Computed values

Q: What does SevenNet-l3i5 (machine-learned potential) give for orthorhombic CsAg₂Cl₃ in Cmcm?
A: The conventional cell volume (24 atoms) is 808.8 Å³.

Q: What does MS2 give for B2 RhGa?
A: The conventional cell volume is 27.04 Å³ and the number of formula units Z is 1.

Task: estimate the r2SCAN+D3(BJ)-ATM result for orthorhombic Na₃AlAs₂ in Ibam.
Answer: conventional cell volume 560.9 Å³, number of formula units Z 4 and volume per atom 23.37 Å³

Task: estimate the GGA-PBEsol result for orthorhombic HfGeSi in Fdd2.
Answer: conventional cell volume 397.3 Å³ and number of atoms in the cell 24

Q: What does optB86b-vdW give for InC2N3 in P-1?
A: The conventional cell volume (Z = 2) is 189.8 Å³.

Q: What does r2SCAN meta-GGA give for cubic MgPd₂Zn in Fm3̄m?
A: The conventional cell volume is 234.6 Å³, the number of formula units Z is 4 and the volume per atom is 14.66 Å³.

Task: estimate the r2SCAN+rVV10 result for triclinic C₁₀H₁₄B₂CdCl₄N₂O₄ in P1̄.
Answer: conventional cell volume (Z = 2) 808.8 Å³

Task: estimate the PET-MAD-S 1.6 (machine-learned potential) result for monoclinic HfZrTiWSi₈ in P2.
Answer: conventional cell volume 178.6 Å³ and number of formula units Z 1

Task: estimate the GGA-PBEsol result for laurionite-type SrHOI.
Answer: conventional cell volume (Z = 4) 342.1 Å³ and volume per atom 21.38 Å³

Q: What does EAM (force field) give for orthorhombic Fe₄Ni₃Pt₂ in Imm2?
A: The conventional cell volume (18 atoms) is 208.7 Å³.

Task: estimate the MACE-MPA-0 (machine-learned potential) result for CdSc2Ni in P4/mmm.
Answer: conventional cell volume (4 atoms) 76.20 Å³

Q: What does r2SCAN meta-GGA give for tetragonal Li₃Mn₃CN₂ in P4/nmm?
A: The conventional cell volume (18 atoms) is 184.3 Å³ and the volume per atom is 10.24 Å³.

Q: What does GGA-PBEsol give for trigonal NaGeBiTe₃ in P3m1?
A: The conventional cell volume (Z = 1) is 179.1 Å³.

Q: What does MACE-MPA-0 (machine-learned potential) give for rhombohedral ScInN₂ in R3̄m?
A: The conventional cell volume (hexagonal axes) is 295.6 Å³ and the number of formula units Z is 6.

Task: estimate the GGA-PBEsol result for orthorhombic Pt₂Ag₃Au₃ in Fmmm.
Answer: conventional cell volume 520.5 Å³, number of formula units Z 4 and volume per atom 16.27 Å³

Q: What does r2SCAN+SOC give for tetragonal RuIrGeSi in P4mm?
A: The conventional cell volume (Z = 1) is 53.97 Å³.

Q: What does PET-OMAD-S+D3(BJ) (machine-learned potential) give for rock-salt SrS in Fm-3m?
A: The conventional cell volume is 204.9 Å³ and the number of formula units Z is 4.

Q: What does TM give for tetragonal Ba₄PbO₅ in I4?
A: The conventional cell volume (20 atoms) is 408.2 Å³.

Q: What does r2SCAN meta-GGA give for Ni3Zn2Al in P4/mmm?
A: The conventional cell volume is 69.84 Å³ and the number of atoms in the cell is 6.

Q: What does PET-OMAD-S (machine-learned potential) give for monoclinic WZr₂SnS₈ in C2/m?
A: The conventional cell volume (Z = 2) is 530.2 Å³ and the volume per atom is 22.09 Å³.

Task: estimate the r2SCAN meta-GGA result for K4HgAs2 in R-3m.
Answer: conventional cell volume (hexagonal axes) 799.5 Å³ and number of formula units Z 3

Q: What does PET-OMAD-S (machine-learned potential) give for In2PSb in R3m?
A: The conventional cell volume (hexagonal axes) is 357.1 Å³ and the number of formula units Z is 3.

Q: What does r2SCAN meta-GGA give for cubic LaNbAl₄ in F4̄3m?
A: The conventional cell volume (Z = 4) is 459.7 Å³ and the volume per atom is 19.15 Å³.

Q: What does rev-vdW-DF2 give for monoclinic TaMoSe₄ in P2/m?
A: The conventional cell volume is 126.3 Å³ and the number of atoms in the cell is 6.

Q: What does r2SCAN+rVV10 give for CsRbSnClF3 in Pnma?
A: The conventional cell volume (Z = 4) is 663.6 Å³ and the volume per atom is 23.70 Å³.

Q: What does r2SCAN+rVV10 give for hexagonal Ti₃Ru₃AsP₂ in P6̄?
A: The conventional cell volume is 125.5 Å³ and the number of formula units Z is 1.

Task: estimate the r2SCAN+D4 result for orthorhombic PdGe.
Answer: conventional cell volume 127.8 Å³ and number of atoms in the cell 8

Q: What does r2SCAN meta-GGA give for AcCuTh2N4 in Cmcm?
A: The conventional cell volume (32 atoms) is 529.3 Å³ and the volume per atom is 16.54 Å³.

Task: estimate the r2SCAN+rVV10 result for C15H15ClN2O3 in P-1.
Answer: conventional cell volume (Z = 2) 686.2 Å³

Task: estimate the GGA-PBEsol result for BaScAuTe3 in P21/m.
Answer: conventional cell volume (Z = 2) 354.7 Å³

Q: What does HSE06 hybrid DFT give for orthorhombic LaCoNiGa₅ in Imm2?
A: The conventional cell volume is 269.6 Å³, the number of formula units Z is 2 and the volume per atom is 16.85 Å³.

Task: estimate the GGA-PBEsol result for monoclinic HgSn₂ZnTe₄ in C2/m.
Answer: conventional cell volume 441.1 Å³ and number of formula units Z 2